Simulation summary

With DFT (r2SCAN), we obtain for Ba3Sr (Immm) a cohesive energy of 1.99 eV/atom and a density of 3.23 g/cm³.